Calculated properties

| compound | space group | theory | result |
|---|---|---|---|
| Pt2K3RbAs2 | No. 6 | r²SCAN+rVV10 | Pt 5d projected DOS at the Fermi level (states/eV per Pt atom) 0.39; As 4s projected DOS at the Fermi level (states/eV per As atom) 0.001; As 4p projected DOS at the Fermi level (states/eV per As atom) 0.57 |
| AlMg6Sr2 | No. 12 | r²SCAN | Sr 4d projected DOS at the Fermi level (states/eV per Sr atom) 0.70; Al 3p projected DOS at the Fermi level (states/eV per Al atom) 0.44 |
| ReMnSr2N4 | No. 59 | r²SCAN | Sr 4d projected DOS at the Fermi level (states/eV per Sr atom) 0.18; Mn 3d projected DOS at the Fermi level (states/eV per Mn atom) 0.18; Re 5d projected DOS at the Fermi level (states/eV per Re atom) 0.47; N 2p projected DOS at the Fermi level (states/eV per N atom) 0.091 |
| GaLaC | No. 12 | r²SCAN | La 5d projected DOS at the Fermi level (states/eV per La atom) 0.32; La 4f projected DOS at the Fermi level (states/eV per La atom) 0.062; Ga 4s projected DOS at the Fermi level (states/eV per Ga atom) 0.005; Ga 4p projected DOS at the Fermi level (states/eV per Ga atom) 0.11; C 2p projected DOS at the Fermi level (states/eV per C atom) 0.12 |
| TaTiCuS4 | No. 74 | r²SCAN | Cu 3d projected DOS at the Fermi level (states/eV per Cu atom) 0.084; Ti 3d projected DOS at the Fermi level (states/eV per Ti atom) 1.49; Ta 5d projected DOS at the Fermi level (states/eV per Ta atom) 0.92; S 3p projected DOS at the Fermi level (states/eV per S atom) 0.11 |
| AlCr2V3 | No. 123 | r²SCAN | V 3d projected DOS at the Fermi level (states/eV per V atom) 0.89; Cr 3d projected DOS at the Fermi level (states/eV per Cr atom) 0.39; Al 3p projected DOS at the Fermi level (states/eV per Al atom) 0.12 |
| Sn6Ni6Sr | No. 71 | r²SCAN | Sr 4d projected DOS at the Fermi level (states/eV per Sr atom) 0.57; Ni 3d projected DOS at the Fermi level (states/eV per Ni atom) 0.75; Sn 5s projected DOS at the Fermi level (states/eV per Sn atom) 0.070; Sn 5p projected DOS at the Fermi level (states/eV per Sn atom) 0.32 |
| Sn2GaMg | No. 123 | r²SCAN | Ga 4s projected DOS at the Fermi level (states/eV per Ga atom) 0.14; Ga 4p projected DOS at the Fermi level (states/eV per Ga atom) 0.28; Sn 5s projected DOS at the Fermi level (states/eV per Sn atom) 0.093; Sn 5p projected DOS at the Fermi level (states/eV per Sn atom) 0.45 |
| Sn2TaSe6 | C2/m | r²SCAN+rVV10 | Sn 5s projected DOS at the Fermi level (states/eV per Sn atom) 0.10; Sn 5p projected DOS at the Fermi level (states/eV per Sn atom) 0.029; Ta 5d projected DOS at the Fermi level (states/eV per Ta atom) 0.89; Se 4p projected DOS at the Fermi level (states/eV per Se atom) 0.079 |
| Ga4Zn3 | No. 148 | r²SCAN | Zn 3d projected DOS at the Fermi level (states/eV per Zn atom) 0.012; Ga 4s projected DOS at the Fermi level (states/eV per Ga atom) 0.12; Ga 4p projected DOS at the Fermi level (states/eV per Ga atom) 0.35 |
| Cu5Pt6Ni | No. 10 | r²SCAN | Ni 3d projected DOS at the Fermi level (states/eV per Ni atom) 1.15; Pt 5d projected DOS at the Fermi level (states/eV per Pt atom) 0.62; Cu 3d projected DOS at the Fermi level (states/eV per Cu atom) 0.33 |
| Co3Rh2Pt2 | C2/m | r²SCAN | Co 3d projected DOS at the Fermi level (states/eV per Co atom) 1.01; Rh 4d projected DOS at the Fermi level (states/eV per Rh atom) 1.05; Pt 5d projected DOS at the Fermi level (states/eV per Pt atom) 0.48 |
| PtV4S8 | P63/mmc | r²SCAN | Pt 5d projected DOS at the Fermi level (states/eV per Pt atom) 0.67; V 3d projected DOS at the Fermi level (states/eV per V atom) 0.76; S 3p projected DOS at the Fermi level (states/eV per S atom) 0.15 |
| Sr2Mg3Ga | R-3m | r²SCAN | Sr 4d projected DOS at the Fermi level (states/eV per Sr atom) 0.93; Ga 4s projected DOS at the Fermi level (states/eV per Ga atom) 0.040; Ga 4p projected DOS at the Fermi level (states/eV per Ga atom) 0.66 |
| Pt3Fe | No. 59 | r²SCAN | Fe 3d projected DOS at the Fermi level (states/eV per Fe atom) 0.29; Pt 5d projected DOS at the Fermi level (states/eV per Pt atom) 0.65 |
| Ca3YPt8 | R3m | r²SCAN | Ca 3d projected DOS at the Fermi level (states/eV per Ca atom) 0.39; Y 4d projected DOS at the Fermi level (states/eV per Y atom) 1.03; Pt 5d projected DOS at the Fermi level (states/eV per Pt atom) 0.67 |